Calculated properties

PBEsol run on V4RhAu3 in I4/mmm, lattice fixed to that of Ta4RhAu3 finished: density of states within about 0.2 eV of the Fermi energy = 1.126 states/eV per atom, largest atomic spin magnetic moment = 0.000 μB
LDA run on C7H11NO4 in P21, at 1 GPa (remark: doubtful) finished: average electron effective mass = 3.36 m0
HISS run on Mg3Hg2Se5(100) surface in I-4m2, slab thickness = 8.5 Å finished: theoretical VBM–CBM gap = 2.3 eV
PBEsol run on Al2PSb in Pmc21, Pb_Al (site 2 of 2), 1 in every 16 substituted finished: substitutional energy = 1.5 eV
r2SCAN run on Pt2NiGe in Fmmm finished: n(Ge 4p) per atom summed over filled states = 2.7, EF-referenced center of mass of the occupied Ge 4p partial DOS = -5.42 eV
r2SCAN run on CaPd5Au7 in Imm2 finished: CIELAB lightness = 78, redness (a*) = 2, CIELAB b* = 2, C* (CIELAB color) = 3
r²SCAN+rVV10 with HSE06 band edges run on P63/mmc LiNbO2(0001)/R-3 CaSnO3(0001) finished: valence band discontinuity ΔEv (positive if higher in LiNbO2) = 4.91 eV, conduction band discontinuity ΔEc (positive if higher in LiNbO2) = 2.47 eV
PBEsol run on Ti2Pt2GeC in R3m (remark: doubtful: the cell is unstable against strain in DFT) finished: C11 = 244.5 GPa, C12 = 149.7 GPa, C13 = 130.9 GPa, C33 = 271.9 GPa, C44 = 0.04 GPa
r2SCAN run on alpha-AlAsO4(10-11) surface, terminated by a half-occupied layer of Al, with AlO beneath, from the bulk band edges finished: conduction band minimum below the vacuum level = 4.3 eV
r²SCAN+U run on Li4CrSnO6 in C2 finished: local magnetic moment on Cr = 1.69 μB
r²SCAN+rVV10 run on C15H26Br2N2Zn in P1 finished: bandgap pressure coefficient αP = 104 meV/GPa, theoretical band gap volume deformation potential = -1.28 eV, theoretical direct band gap deformation potential ∂Eg,dir/∂ln V = -0.95 eV, bulk modulus = 12.3 GPa
r2SCAN run on SrS3 in P-421m finished: bandgap pressure coefficient αP = -15.4 meV/GPa, theoretical band gap volume deformation potential = 0.65 eV, theoretical direct band gap deformation potential ∂Eg,dir/∂ln V = 0.66 eV, bulk modulus = 42.3 GPa
r2SCAN run on Y4AgSe2S in P2/m finished: unscreened free-electron (Drude) plasma energy = 3.12 eV, minimum principal-axis bare plasma energy ħω_p,min = 2.76 eV, position of the lowest plasmon resonance = 12.81 eV, −Re(ε)/Im(ε) at a wavelength of 633 nm = 0.21, αs (opaque sample) = 50 %, visible transmittance T_vis at a film thickness of 10 nm = 46 %
HSE06 run on Sr6Si2O in P21/c finished: theoretical VBM–CBM gap = 0.6 eV
PBEsol run on ScY2AlN4 in P2/m finished: VRH shear modulus G = 117.6 GPa, VRH-averaged elastic modulus E = 292.1 GPa, Poisson's ratio νH in the Hill approximation = 0.242, longitudinal acoustic velocity (polycrystalline average) = 8.111 km/s, shear sound speed (polycrystalline) = 4.731 km/s
r²SCAN+rVV10 run on La6As5 in C2/m finished: electron count per formula unit in the interstitial region = 0.17